1. HfPd12Al3 (P4/mmm): r2SCAN mean Bader basin volume (Hf) 12.2 Å³, mean Bader basin volume (Pd) 16.9 Å³, mean Bader basin volume (Al) 7.5 Å³
2. Ta2PdSe4S2 (C2/m): r2SCAN+rVV10 field gradient Vzz (Ta) -12.9 ×10²¹ V/m², field gradient's asymmetry (Ta) 0.87, quadrupole coupling size (Ta) 989 MHz, highest NQR line (Ta) 195 MHz, field gradient Vzz (S) 6.87 ×10²¹ V/m², field gradient's asymmetry (S) 0.82
3. Co0.52Fe0.33B0.15 metallic glass: r2SCAN (remark: a learned potential made the glass; this method failed its lab check) vibrational thermal conductivity at 300 K 0.98 W/(m K)
4. Lu2Hf2O7 (Cm): HSE06 energy of formation -3.63 eV/atom
5. Ba2TbNbO6 (I4/m), at 300 K: r2SCAN cubic forces at classical thermal displacements percent of harmonic 14, four phonon percent of heat carrying phonons scattering 25, tunnelling percent of conductivity 29
6. Ag2Tl2GeTe4 (Fmm2), (1 1 0) face: r2SCAN+rVV10 surface energy 0.31 J/m2
7. CuCa2Si (Amm2): r2SCAN states at the Fermi level per eV per atom of its element (Ca 3d) 0.48, states at the Fermi level per eV per atom of its element (Cu 3d) 0.057, states at the Fermi level per eV per atom of its element (Si 3p) 0.27
8. Cr2NiIr5 (I4/mmm): PET-OMat-S (machine-learned potential) elastic constant C44 210.8 GPa, Poisson's ratio (Hill average) 0.251, longitudinal speed of sound in a polycrystal 5.438 km/s, transverse speed of sound in a polycrystal 3.137 km/s, elastic Debye temperature 434.6 K
9. Ni9Cr2Ge (P4/mmm): r2SCAN interband ε2 (0.5 eV) 109, interband ε2 (0.75 eV) 56, interband ε2 (1 eV) 49, interband ε2 (1.25 eV) 44, interband ε2 (1.5 eV) 43, interband ε2 (2 eV) 29
10. SnGeO4 (Cmmm): GW (G0W0@HSE06) calculated band gap 3.75 eV
11. TlPdLa (P-62m): r2SCAN (remark: metallic, and in good metals electrons carry most of the heat) electronic thermal conductivity by Wiedemann Franz at 300 K 10 W/(m K), bulk over shear modulus 3.15, longitudinal sound speed 3.34 km/s, transverse sound speed 1.58 km/s, mean sound speed 1.77 km/s, Debye temperature 182 K, minimum lattice thermal conductivity 0.43 W/(m K)
12. BaZnMoF7 (P21/c): r2SCAN (remark: the magnetic order is undecided) largest atomic moment 1.66 μB, magnetisation 0.00 T, lead of parallel spins over the best other order 0.0 meV per magnetic atom
13. IrCo2Nb (P4/mmm): r2SCAN plasma frequency 4.54 eV, rms Fermi velocity 4.34 ×10⁵ m/s, resistivity times mean free path 11.4 ×10⁻¹⁶ Ω m², lowest plasma frequency 4.52 eV, highest plasma frequency 4.55 eV, resistivity times mean free path along best axis 11.3 ×10⁻¹⁶ Ω m²
14. ordered Ga1.5Al0.5NAs (Cmm2): MGGAC density of states within about 0.2 eV of the Fermi level 0.092 states/eV per atom
15. MnMgO2 (P2_1/m): HSE06 calculated least direct gap 3.76 eV
16. Ni2Ta4N (Fd-3m): r2SCAN states at Fermi level with spin-orbit coupling 0.65 per eV per atom, cohesive energy with spin-orbit coupling 6.97 eV/atom
17. CmCuZnP2 (P3m1): r2SCAN states at the Fermi level 0.037 per eV per atom
18. ZnSeCl (P-1): r2SCAN+rVV10 calculated band gap 2.16 eV
19. Y5S6 (C2/m): PBEsol volume 21.9 Å³/atom
20. Im-3m Li(100) on P6322 CaTa4O11(11-22): r2SCAN+rVV10 with HSE06 band edges (remark: this method failed a lab check: a barrier's change between two metals on one substrate) electron barrier 0.575 eV, hole barrier 4.38 eV
21. In6N4PAs (P3m1), (0001) biaxial strain, ε = +2%: r2SCAN strain normal to the (0001) plane -1.544 %
22. AlSiSe (R-3m): r2SCAN+rVV10 and r2SCAN electron Frohlich coupling 0.374, electron polaron binding 16 meV, electron polaron mass 0.70 m_e, hole Frohlich coupling 0.392, hole polaron binding 16 meV, hole polaron mass 0.49 m_e
23. Cu3Zn2 (Fdd2): r2SCAN states at the Fermi level 0.22 per eV per atom
24. monoclinic ZrO2 (P21/c), C on O's site next to a vacancy of O: r2SCAN (remark: C_O–v_O(+6) may not be converged; the host may rearrange around C_O(+4)) binding energy (positive if they attract) (C_O(+4) + v_O(+2) → C_O–v_O(+6)) -0.24 eV